Computed values

Bi₄F₁₃K [I4̄], V_F, site 2c at 0 0.5 0.25, in the growth that favours it most by r2SCAN with HSE06 band edges (remark: further charges may be stable) -> formation energy (charge +1, Fermi level at VBM) -3.49 eV
chalcopyrite beryllium silicon nitride, Si_N, in the growth that favours it most by r2SCAN with HSE06 band edges -> formation energy (charge +3, Fermi level at VBM) 0.59 eV, formation energy (charge +2, Fermi level at VBM) 2.20 eV, formation energy (charge +1, Fermi level at VBM) 4.29 eV, formation energy (charge 0, Fermi level at VBM) 7.08 eV, formation energy (charge -1, Fermi level at VBM) 10.88 eV
CuPSe₅Ti [P1̄], V_Ti, site 2i at 0.23 0.5 0.5, in the growth that favours it most by r2SCAN+rVV10 with HSE06 band edges (remark: further charges may be stable) -> formation energy (charge -4, Fermi level at VBM) 5.21 eV
BaO₈PdS₂ [C2/m], V_Ba, in the growth that favours it most by r2SCAN with HSE06 band edges (remark: further charges may be stable) -> formation energy (charge -1, Fermi level at VBM) 2.53 eV, formation energy (charge -2, Fermi level at VBM) 4.77 eV
langasite-type Al₃Ca₃NbO₁₄Si₂, Mg_Al, in the growth that favours it most by r2SCAN with HSE06 band edges -> formation energy (charge +2, Fermi level at VBM) 1.67 eV, formation energy (charge +1, Fermi level at VBM) 2.00 eV, formation energy (charge 0, Fermi level at VBM) 2.01 eV, formation energy (charge -1, Fermi level at VBM) 3.43 eV
stibnite Sb2S3 [Pnma], N on S's site, site 4c at 0.38 0.25 0.56, in the growth that favours it most by r2SCAN+rVV10 with HSE06 band edges -> formation energy (charge +3, Fermi level at VBM) 1.41 eV, formation energy (charge +2, Fermi level at VBM) 1.78 eV, formation energy (charge -1, Fermi level at VBM) 3.22 eV
InSiTe₃ [P3̄1m], N_Te, in the growth that favours it most by r2SCAN+rVV10 with HSE06 band edges -> formation energy (charge 0, Fermi level at VBM) 4.10 eV, formation energy (charge -1, Fermi level at VBM) 4.12 eV
Cu2O3 [Fdd2], Cu vacancy, in equilibrium with the phases into which the crystal would decompose by r2SCAN with HSE06 band edges -> formation energy (charge +2, Fermi level at VBM) 0.89 eV, formation energy (charge +1, Fermi level at VBM) 0.75 eV
AsBePSi [I2₁2₁2₁], V_Be, in the growth that favours it most by r2SCAN with HSE06 band edges (remark: further charges may be stable) -> formation energy (charge +2, Fermi level at VBM) 2.36 eV, formation energy (charge +1, Fermi level at VBM) 2.82 eV, formation energy (charge 0, Fermi level at VBM) 2.77 eV, formation energy (charge -1, Fermi level at VBM) 3.11 eV, formation energy (charge -2, Fermi level at VBM) 3.86 eV
CsTmZnSe3 [Cmcm], Cs on Tm's site, in the growth that favours it most by r2SCAN+rVV10 with HSE06 band edges (remark: further charges may be stable) -> formation energy (charge 0, Fermi level at VBM) 2.95 eV, formation energy (charge -1, Fermi level at VBM) 3.65 eV, formation energy (charge -2, Fermi level at VBM) 4.89 eV
ordered Cs₀.₄Rb₀.₆Br [C2/m], Rbᵢ, in the growth that favours it most by r2SCAN+rVV10 with HSE06 band edges -> formation energy (charge +1, Fermi level at VBM) -3.57 eV, formation energy (charge 0, Fermi level at VBM) 1.42 eV
Ca8AsP3I4 [R-3m], I on As's site, in the growth that favours it most by r2SCAN+rVV10 with HSE06 band edges (remark: further charges may be stable) -> formation energy (charge +2, Fermi level at VBM) -2.77 eV, formation energy (charge +1, Fermi level at VBM) -0.68 eV
SbSe2 [C2/m], Br on Se's site, site 4i at 0.35 0 0.4, in the growth that favours it most by r2SCAN+rVV10 with HSE06 band edges (remark: further charges may be stable) -> formation energy (charge +1, Fermi level at VBM) 0.27 eV, formation energy (charge -1, Fermi level at VBM) 2.56 eV
La₂O₅Zn₂ [Pnma], Li_Zn, site 4a at 0 0 0, in the growth that favours it most by r2SCAN with HSE06 band edges (remark: further charges may be stable) -> formation energy (charge +1, Fermi level at VBM) 0.82 eV, formation energy (charge -1, Fermi level at VBM) 0.56 eV
Li2Pt(IO3)6 [P3], Zn on Li's site, site 1a at 0 0 0, in equilibrium with the phases into which the crystal would decompose by r2SCAN with HSE06 band edges -> formation energy (charge +1, Fermi level at VBM) -1.34 eV, formation energy (charge 0, Fermi level at VBM) 0.97 eV, formation energy (charge -1, Fermi level at VBM) 3.83 eV
ordered GeSe₀.₂₅S₀.₇₅ [P1̄], Se_Ge, site 2i at 0.24 0.86 0.37, in the growth that favours it most by r2SCAN+rVV10 with HSE06 band edges (remark: further charges may be stable) -> formation energy (charge +2, Fermi level at VBM) 2.08 eV, formation energy (charge +1, Fermi level at VBM) 2.17 eV, formation energy (charge 0, Fermi level at VBM) 2.05 eV, formation energy (charge -2, Fermi level at VBM) 3.61 eV
monoclinic zinc diarsenide, Te_As, site 4e at 0.39 0.58 0.72, in the growth that favours it most by r2SCAN with HSE06 band edges -> formation energy (charge +1, Fermi level at VBM) 0.63 eV, formation energy (charge 0, Fermi level at VBM) 1.19 eV, formation energy (charge -1, Fermi level at VBM) 1.97 eV
monoclinic gallia, Coᵢ, in the growth that favours it most by r2SCAN with HSE06 band edges (remark: further charges may be stable) -> formation energy (charge +4, Fermi level at VBM) -4.73 eV, formation energy (charge +3, Fermi level at VBM) -3.92 eV, formation energy (charge +1, Fermi level at VBM) 0.33 eV, formation energy (charge 0, Fermi level at VBM) 4.37 eV, formation energy (charge -1, Fermi level at VBM) 8.96 eV
ordered Ba₀.₅Ca₀.₅O [Pnma], V_Ba, in the growth that favours it most by r2SCAN with HSE06 band edges (remark: further charges may be stable) -> formation energy (charge +2, Fermi level at VBM) 3.27 eV, formation energy (charge 0, Fermi level at VBM) 3.56 eV, formation energy (charge -1, Fermi level at VBM) 3.66 eV, formation energy (charge -2, Fermi level at VBM) 4.69 eV
cubic BaSnO3 [Pm-3m], Sn on Ba's site, in the growth that favours it most by r2SCAN with HSE06 band edges (remark: further charges may be stable) -> formation energy (charge +2, Fermi level at VBM) -1.77 eV, formation energy (charge +1, Fermi level at VBM) -0.21 eV, formation energy (charge 0, Fermi level at VBM) 1.22 eV
wurtzite-stannite Cu2CdGeS4 [Pmn21], Ge vacancy, in the growth that favours it most by r2SCAN with HSE06 band edges -> formation energy (charge +2, Fermi level at VBM) 2.78 eV, formation energy (charge +1, Fermi level at VBM) 3.01 eV, formation energy (charge -1, Fermi level at VBM) 3.93 eV, formation energy (charge -2, Fermi level at VBM) 5.17 eV, formation energy (charge -3, Fermi level at VBM) 6.97 eV, formation energy (charge -4, Fermi level at VBM) 9.13 eV
ScAsS3 [Pnma], interstitial As, in the growth that favours it most by r2SCAN+rVV10 with HSE06 band edges (remark: further charges may be stable) -> formation energy (charge +3, Fermi level at VBM) -1.70 eV, formation energy (charge +1, Fermi level at VBM) 0.69 eV
CdMg₂S₂Se [Cmc2₁], Ni_Mg, in the growth that favours it most by r2SCAN+rVV10 with HSE06 band edges -> formation energy (charge +2, Fermi level at VBM) 0.38 eV, formation energy (charge +1, Fermi level at VBM) -0.13 eV, formation energy (charge 0, Fermi level at VBM) 0.61 eV, formation energy (charge -1, Fermi level at VBM) 3.41 eV, formation energy (charge -2, Fermi level at VBM) 7.62 eV
Al₂Cu₃GaSe₆ [C2], N_Se, site 4c at 0.08 0.38 0.67, in the growth that favours it most by r2SCAN with HSE06 band edges -> formation energy (charge 0, Fermi level at VBM) 2.90 eV, formation energy (charge -1, Fermi level at VBM) 2.98 eV